{"formula": "Y3SbO6", "sg": "R-3", "xc": "r2SCAN meta-GGA", "mass density [g/cm^3]": 5.300, "mean distance to the closest neighbouring atom [angstrom]": 2.247, "lattice parameter along the a axis [angstrom]": 9.630, "c-axis length [angstrom]": 11.34, "⟨dNN⟩ (Sb site, 6-fold coordination) [angstrom]": 2.289}
{"formula": "Mn2OF3", "sg": "Pnma", "xc": "r²SCAN+U", "E_hull [meV per atom]": 57, "mass density [g/cm^3]": 3.86}